DFT results

fluorite-type CoSi$_{2}$ [Fm$\bar{3}$m] by OFR2 => volume of the conventional unit cell (12 atoms) 150.1 Å³, volume per atom 12.51 Å³
Ti6SnC3 [P63/mmc] by r²SCAN => volume of the conventional unit cell 277.4 Å³, number of atoms in the cell 20
In$_{2}$N$_{5}$Sc$_{3}$ [I4/mmm] by GGA-PBE => volume of the conventional unit cell 241.9 Å³, number of formula units Z 2
MgPd2 [Pnma] by HISS => volume of the conventional unit cell (12 atoms) 184.5 Å³
Cu$_{2}$GaS$_{4}$Tl [I$\bar{4}$] by HSE => volume of the conventional unit cell 329.3 Å³, number of formula units Z 2
Ag$_{2}$CdPd$_{4}$ [Immm] by GGA-PBEsol => volume of the conventional unit cell 218.9 Å³, number of formula units Z 2
Co$_{4}$FeNi$_{7}$ [P$\bar{1}$] by r²SCAN => volume of the conventional unit cell (12 atoms) 128.4 Å³
MgPt$_{9}$Sb$_{2}$ [P4/mmm] by r²SCAN => volume of the conventional unit cell (12 atoms) 193.6 Å³
Al$_{2}$As$_{5}$B$_{2}$Ga [Imm2] by GGA-PBEsol => volume of the conventional unit cell (Z = 2) 375.4 Å³, volume per atom 18.77 Å³
PtSiW [Pnma] by PET-OMAD-S (machine-learned potential) => volume of the conventional unit cell (Z = 4) 171.7 Å³
Cl$_{3}$H$_{2}$N [P2$_{1}$/m] by r²SCAN+D4 => volume of the conventional unit cell 210.1 Å³, number of formula units Z 2, volume per atom 17.51 Å³
Ni2Cu4Al9 [P-3m1] by GGA-PBEsol => volume of the conventional unit cell (15 atoms) 212.1 Å³